DFT results

Crystal	Space group	Functional	Remark	Result
CaF2	Fm-3m, #225	PBE+D3	-	unit cell volume (Z = 4) 163.6 Å³
Ge2NaSi4	Cmcm, #63	r2SCAN+rVV10	-	unit cell volume (Z = 4) 555.5 Å³
CdIn5Li6	P3m1, #156	DFT (PBEsol)	-	unit cell volume 226.9 Å³; number of atoms in the cell 12
Al6Ca6Ga6Hf6La6O48SbSc	P1, #1	DFT (r2SCAN)	-	unit cell volume (80 atoms) 1034 Å³
SnGeSi6	P-42m	DFT (PBE)	-	unit cell volume 180.0 Å³; number of formula units Z 1; volume per atom 22.50 Å³
InLi2O4Y	I-4m2, #119	SevenNet-l3i5 (machine-learned potential)	-	unit cell volume 194.6 Å³; number of formula units Z 2; volume per atom 12.16 Å³
ZrOs	Pm-3m	DFT (PBE)	-	unit cell volume 35.46 Å³; number of atoms in the cell 2
BeCdP4Si2	I-4, #82	PET-OMat-S (machine-learned potential)	-	unit cell volume 306.8 Å³; number of atoms in the cell 16; volume per atom 19.17 Å³
Ar2K2PtS2	Cmmm, #65	DFT (r2SCAN)	-	unit cell volume (Z = 2) 412.9 Å³
Cu4In3Pb3Ti6	Amm2, #38	HISS	-	unit cell volume 564.9 Å³; number of atoms in the cell 32
Al2Ge2La	P-3m1, #164	DFT (r2SCAN)	-	unit cell volume (Z = 1) 112.5 Å³
Heusler-type Mn3Si	-	PET-OMATPES (a learned potential that was trained on r2SCAN), at its own relaxed structure and not DFT's	-	unit cell volume (16 atoms) 179.8 Å³
BaBi2O6	C2/c, #15	DFT (PBEsol)	doubtful: it relaxed to a cell whose proportions differ from the given one's by over 8%	unit cell volume (36 atoms) 621.7 Å³; volume per atom 17.27 Å³
AuIn2Sb3	P-3m1, #164	DFT (PBE)	-	unit cell volume (Z = 1) 165.1 Å³
Ag2GeMgO4	I-4, #82	DFT (r2SCAN)	-	unit cell volume 219.8 Å³; number of formula units Z 2
C10H6N2O6Re2	P21/m	r2SCAN+rVV10	-	unit cell volume (52 atoms) 653.1 Å³